{"compound": "Lu2VRe2Si4", "space_group": "P2_1/c", "method": "GGA-PBE", "conventional cell volume (18 atoms) [Å³]": 284.0}
{"compound": "TaNbP2", "space_group": "Imm2", "method": "r²SCAN", "conventional cell volume (8 atoms) [Å³]": 126.7}
{"compound": "Pb3CrO6", "space_group": "Cmc21", "method": "r²SCAN", "conventional cell volume [Å³]": 693.6, "number of formula units Z": 4}
{"compound": "NiCr3O6", "space_group": "R3", "method": "r2SCAN+U", "conventional cell volume (hexagonal axes, 30 atoms) [Å³]": 288.9, "volume per atom [Å³]": 9.630}
{"compound": "Cu2AuV3O12", "space_group": "C2/c", "method": "r2SCAN+U", "conventional cell volume [Å³]": 1080, "number of formula units Z": 4}
{"compound": "TiV5Ga2", "space_group": "P-4m2", "method": "r²SCAN", "conventional cell volume (Z = 1) [Å³]": 115.4}
{"compound": "BaSn2Bi", "space_group": "R-3m", "method": "r2SCAN+rVV10", "conventional cell volume (hexagonal axes, 72 atoms) [Å³]": 2338}
{"compound": "Ba2SrTi3O9", "space_group": "Cmm2", "method": "r²SCAN", "conventional cell volume (Z = 2) [Å³]": 378.3}
{"compound": "HZO", "space_group": "P2_1/m", "method": "DFT-LDA", "conventional cell volume [Å³]": 134.0, "number of atoms in the cell": 12}
{"compound": "BaSrGa4O8", "space_group": "P-31m", "method": "MACE-MPA-0 (machine-learned potential)", "conventional cell volume [Å³]": 212.4, "number of formula units Z": 1}
{"compound": "PdSi2", "space_group": "Pnnm", "method": "MACE-MPA-0 (machine-learned potential)", "conventional cell volume [Å³]": 96.64, "number of formula units Z": 2}
{"compound": "LiH4WNS4", "space_group": "I-4", "method": "r2SCAN+D3(BJ)", "conventional cell volume [Å³]": 368.6, "number of formula units Z": 2}
{"compound": "HfPdAgAl", "space_group": "F-43m", "method": "r²SCAN", "conventional cell volume [Å³]": 270.4, "number of atoms in the cell": 16, "volume per atom [Å³]": 16.90}
{"compound": "SnBi4S7", "space_group": "P-3m1", "method": "r2SCAN+rVV10", "conventional cell volume [Å³]": 309.8, "number of atoms in the cell": 12}
{"compound": "Cu5MnO4", "space_group": "P-1", "method": "r2SCAN+U", "conventional cell volume (40 atoms) [Å³]": 488.0, "volume per atom [Å³]": 12.20}
{"compound": "Cu6IrO8Cl", "space_group": "Fm-3m", "method": "r2SCAN+U", "conventional cell volume (Z = 4) [Å³]": 744.3, "volume per atom [Å³]": 11.63}
{"compound": "chalcopyrite GaAlN2", "method": "MS-B86bl", "conventional cell volume [Å³]": 176.7, "number of atoms in the cell": 16, "volume per atom [Å³]": 11.04}
{"compound": "Ga4Te3Se", "space_group": "P3m1", "method": "PET-OMat-S+D3(BJ) (machine-learned potential)", "conventional cell volume (8 atoms) [Å³]": 228.7}
{"compound": "Cu4InGaAl2S8", "space_group": "Amm2", "method": "HSE", "conventional cell volume [Å³]": 618.3, "number of formula units Z": 2}
{"compound": "InBi3S2SeTe3", "space_group": "Imm2", "method": "MACE-MPA-0 (machine-learned potential)", "conventional cell volume (Z = 2) [Å³]": 603.6, "volume per atom [Å³]": 30.18}
{"compound": "Ag2PdO2", "space_group": "Immm", "method": "vdW-DF-cx", "conventional cell volume (10 atoms) [Å³]": 133.7}
{"compound": "RbLuO2", "space_group": "R-3m", "method": "HSE", "conventional cell volume (hexagonal axes, 12 atoms) [Å³]": 196.6}
{"compound": "CrSe3", "space_group": "P2_1/m", "method": "r2SCAN+rVV10", "conventional cell volume [Å³]": 182.1, "number of atoms in the cell": 8}
{"compound": "cubic K3ScF6", "method": "GGA-PBEsol", "conventional cell volume (40 atoms) [Å³]": 711.8}
{"compound": "cobalt antimonate", "space_group": "P-31m", "method": "r2SCAN+U", "conventional cell volume (Z = 1) [Å³]": 104.7}
{"compound": "rubidium dodecahydro-closo-dodecaborate", "space_group": "Fm-3", "method": "r²SCAN", "conventional cell volume [Å³]": 1275, "number of formula units Z": 4}
{"compound": "CoNi2Rh", "space_group": "Ama2", "method": "r²SCAN", "conventional cell volume [Å³]": 184.8, "number of formula units Z": 4, "volume per atom [Å³]": 11.55}
{"compound": "Au3Ag2", "space_group": "C2/m", "method": "SevenNet-l3i5 (machine-learned potential)", "conventional cell volume (Z = 2) [Å³]": 180.8, "volume per atom [Å³]": 18.08}
{"compound": "cubic boron arsenide", "method": "r2SCAN+rVV10", "conventional cell volume [Å³]": 109.2, "number of formula units Z": 4}
{"compound": "Fe4Ti3Si", "space_group": "Im-3m", "method": "MACE-MPA-0 (machine-learned potential)", "conventional cell volume [Å³]": 191.8, "number of formula units Z": 2}
{"compound": "TiS2", "space_group": "I-42d", "method": "GGA-PBEsol", "conventional cell volume [Å³]": 290.8, "number of formula units Z": 4}
{"compound": "CaLa2Zn3", "space_group": "P4/mmm", "method": "DFT-LDA", "conventional cell volume (6 atoms) [Å³]": 144.9, "volume per atom [Å³]": 24.16}